When trigonal Cu2FeAlO4 (#164) is calculated with r²SCAN (remark: other calculations of this phase find no net moment), the total magnetic moment per formula unit is 5.00 μB. When orthorhombic ferrous titanate (FeTiO3) (#63) is calculated with r²SCAN+U, the total magnetic moment per formula unit is 0.00 μB.